[PBEsol+DMFT] V3S2 in I4/mmm: electronic heat capacity coefficient γ = 9.275 mJ/(mol K²)
[PBEsol+DMFT] W2Fe3Sb in P63/mmc: electronic heat capacity coefficient γ = 69.54 mJ/(mol K²)
[PBEsol+DMFT] V4Au2CN in P-3m1: electronic heat capacity coefficient γ = 13.720 mJ/(mol K²)
[PBEsol+DMFT] La₂PdPtGa₂N₂ in P4̄m2, #115, (1,1) superlattice: electronic heat capacity coefficient γ = 5.088 mJ/(mol K²)
[PBEsol+DMFT] intermetallic YNiAu₄ in F4̄3m, #216, in the YPdAu₄ lattice: electronic heat capacity coefficient γ = 21.228 mJ/(mol K²)
[PBEsol+DMFT] intermetallic MgLa₂CoAu in P4/mmm, #123: electronic heat capacity coefficient γ = 7.010 mJ/(mol K²)
[PBEsol+DMFT] Mg4Rh2Ag3 in P-3m1, (0001) surface, 8.4 Å film: electronic heat capacity coefficient γ = 5.463 mJ/(mol K²)
[PBEsol+DMFT] TaCoPt2Al4 in P4/mmm, on the lattice of TaCoNi2Al4: electronic heat capacity coefficient γ = 14.792 mJ/(mol K²)
[PBEsol+DMFT] titanium selenide Ti₃Se₄ in C2/m, #12: electronic heat capacity coefficient γ = 27.461 mJ/(mol K²)
[PBEsol+DMFT] intermetallic TiPt₂Al in Fm3̄m, #225: electronic heat capacity coefficient γ = 8.100 mJ/(mol K²)
[PBEsol+DMFT] intermetallic Ta₃Cr in P4/mmm, #123, ε_biax = -2% in the (100) plane: electronic heat capacity coefficient γ = 13.352 mJ/(mol K²)
[PBEsol+DMFT] γ-molybdenum monocarbide (MoC) in P6̄m2, #187: electronic heat capacity coefficient γ = 1.026 mJ/(mol K²) [experiment: MoC (phase not stated): Sommerfeld coefficient = 4.4 mJ/(mol K²) (nearly stoichiometric, composition closest to 1:1)]
[PBEsol+DMFT] intermetallic NbRh₂Al in Fm3̄m, #225: electronic heat capacity coefficient γ = 15.516 mJ/(mol K²)
[PBEsol+DMFT] lithium ruthenium oxide LiRuO₃ in R3̄c, #167, (112̄0) slab, thickness t = 5.1 Å: electronic heat capacity coefficient γ = 11.870 mJ/(mol K²)
[PBEsol+DMFT] intermetallic HfTiAu₂ in C2/m, #12, +2.4% [100] uniaxial strain: electronic heat capacity coefficient γ = 26.668 mJ/(mol K²)
[PBEsol+DMFT] scandium niobium oxide ScNb₂O₆ in P2₁/c, #14: electronic heat capacity coefficient γ = 13.788 mJ/(mol K²)